Computed values

| Formula | Space group | Theory | Crystal density [g/cc] | E_hull (compound itself excluded from the hull) [meV/atom] | Cohesion energy [eV atom⁻¹] |
|---|---|---|---|---|---|
| Ca3GdAgPd11O16 | Cm, monoclinic | DFT (r2SCAN) | 7.70 | 28 | 4.60 |